First-principles data

[DFT-PBEsol] In2ScAlO6 (R3): unit cell volume (hexagonal axes, 30 atoms) = 337.1 Å³